DFT results

CMgN₂ in I4̄2d, No. 122 was studied in SCAN (remark: doubtful: it includes the strain energy of another functional's geometry), where its relative total energy (P63/mmc phase taken as zero) equals 96.03 meV per atom.